DFT results

MgIn2(BO3)2 in P-1 by DFT-r2SCAN => elastic constant (C24) -1.9 GPa, elastic constant (C25) -16.5 GPa, elastic constant (C26) -8.9 GPa, elastic constant (C34) -2.8 GPa, elastic constant (C35) -8.6 GPa, elastic constant (C36) -6.8 GPa
NaVF4 in P21/c by r2SCAN+U => elastic constant (C11) 61.3 GPa, elastic constant (C12) 34.1 GPa, elastic constant (C13) 27.4 GPa, elastic constant (C22) 97.3 GPa, elastic constant (C23) 27.7 GPa, elastic constant (C33) 119 GPa
triclinic K2NaH2IO6·4H2O in #2 by r2SCAN+rVV10 => elastic constant (C24) 2.1 GPa, elastic constant (C25) 1.8 GPa, elastic constant (C26) -5.4 GPa, elastic constant (C34) 5.9 GPa, elastic constant (C35) 2.8 GPa, elastic constant (C36) -2.9 GPa
hexagonal Hf4GaC2Se in #187 by DFT-r2SCAN => elastic constant (C11) 318 GPa, elastic constant (C12) 75.0 GPa, elastic constant (C13) 84.1 GPa, elastic constant (C33) 295 GPa, elastic constant (C44) 119 GPa
triclinic SrNb(BO3)2 in #2 by DFT-r2SCAN => elastic constant (C24) 10.0 GPa, elastic constant (C25) -11.1 GPa, elastic constant (C26) 11.6 GPa, elastic constant (C34) -1.3 GPa, elastic constant (C35) -1.4 GPa, elastic constant (C36) -2.9 GPa
monoclinic Fe2Ni8Rh in #12 by DFT-r2SCAN => elastic constant (C46) 2.0 GPa
BaHfSe3 in C2/c by r2SCAN+rVV10 (remark: elastically unstable) => elastic constant (C44) -3.9 GPa, elastic constant (C55) 16.4 GPa, elastic constant (C66) 20.0 GPa, elastic constant (C15) -1.2 GPa, elastic constant (C25) 3.2 GPa, elastic constant (C35) 6.1 GPa
CaYV2O6 in Pc by r2SCAN+U => elastic constant (C11) 304 GPa, elastic constant (C12) 148 GPa, elastic constant (C13) 123 GPa, elastic constant (C22) 290 GPa, elastic constant (C23) 117 GPa, elastic constant (C33) 339 GPa
monoclinic Bi3CrSe6 in #11 by r2SCAN+rVV10 => elastic constant (C11) 60.0 GPa, elastic constant (C12) 26.0 GPa, elastic constant (C13) 20.8 GPa, elastic constant (C22) 92.9 GPa, elastic constant (C23) 23.2 GPa, elastic constant (C33) 51.6 GPa
Ca5ZnO6 in C2/m by DFT-r2SCAN => elastic constant (C46) -11.2 GPa
monoclinic Sr8V6O19 in #5 by r2SCAN+U and HSE06 => elastic constant (C11) 271 GPa, elastic constant (C12) 80.0 GPa, elastic constant (C13) 80.8 GPa, elastic constant (C22) 249 GPa, elastic constant (C23) 79.8 GPa, elastic constant (C33) 270 GPa
La2CuSi2 in C2/m by DFT-r2SCAN => elastic constant (C46) -7.2 GPa
hexagonal YbIrSn in #189 by DFT-r2SCAN => elastic constant (C11) 167 GPa, elastic constant (C12) 105 GPa, elastic constant (C13) 95.8 GPa, elastic constant (C33) 134 GPa, elastic constant (C44) 55.1 GPa
orthorhombic FeAlTiO5 in #36 by r2SCAN+U and HSE06 => elastic constant (C11) 348 GPa, elastic constant (C12) 167 GPa, elastic constant (C13) 138 GPa, elastic constant (C22) 338 GPa, elastic constant (C23) 101 GPa, elastic constant (C33) 326 GPa
hexagonal LuPtP in #187 by DFT-r2SCAN => elastic constant (C11) 255 GPa, elastic constant (C12) 184 GPa, elastic constant (C13) 83.5 GPa, elastic constant (C33) 164 GPa, elastic constant (C44) 53.9 GPa
triclinic C26H22CuN4O10 in #2 by r2SCAN+rVV10 => elastic constant (C11) 27.7 GPa, elastic constant (C12) 8.2 GPa, elastic constant (C13) 15.9 GPa, elastic constant (C22) 17.5 GPa, elastic constant (C23) 8.8 GPa, elastic constant (C33) 26.4 GPa